Calculated properties

We ran r2SCAN meta-GGA on Ba5 Bi1 Pt2 (#140) and found that its volume of the conventional unit cell (Z = 4) is 1197 Å³.

When Hg5S4Te (P3m1) is calculated with DFT (PBEsol), the volume of the conventional unit cell is 541.0 Å³ and the number of formula units Z is 2.

We ran r2SCAN meta-GGA on CuBi3O6 (P2/m) and found that its volume of the conventional unit cell is 146.0 Å³ and its number of formula units Z is 1.

We ran r²SCAN+SOC on HfIn2Tl (I-4m2) and found that its volume of the conventional unit cell (8 atoms) is 180.0 Å³.